DFT results

Task: estimate the r2SCAN+rVV10 result for amorphous Ge₀.₇₉Bi₀.₂₁O₁.₉ (remark: a learned potential made the glass).
Answer: Cahill minimum lattice thermal conductivity at 300 K 0.64 W/(m K), Cahill-Pohl minimum thermal conductivity at high temperature 0.67 W/(m K), compressional wave velocity 3.50 km/s and transverse speed of sound 2.00 km/s

Q: What does r2SCAN+rVV10 give for amorphous Si oxynitride with 29% N (remark: a learned potential made the glass; the cells have voids)?
A: The Cahill minimum lattice thermal conductivity at 300 K is 1.2 W/(m K), the Cahill-Pohl minimum thermal conductivity at high temperature is 1.5 W/(m K), the compressional wave velocity is 7.20 km/s and the transverse speed of sound is 4.25 km/s.

Q: What does r2SCAN+rVV10 give for amorphous Si₀.₇₅P₀.₁₁Mg₀.₀₈K₀.₀₆O₁.₈₈₅ (remark: a learned potential made the glass)?
A: The Cahill minimum lattice thermal conductivity at 300 K is 0.97 W/(m K), the Cahill-Pohl minimum thermal conductivity at high temperature is 1.1 W/(m K), the compressional wave velocity is 5.49 km/s and the transverse speed of sound is 3.24 km/s.

Q: What does r2SCAN+rVV10 give for amorphous In₀.₅₅Zn₀.₃₅Al₀.₁O₁.₃₂₅ (remark: a learned potential made the glass)?
A: The Cahill minimum lattice thermal conductivity at 300 K is 0.90 W/(m K), the Cahill-Pohl minimum thermal conductivity at high temperature is 1.0 W/(m K), the compressional wave velocity is 4.94 km/s and the transverse speed of sound is 2.46 km/s.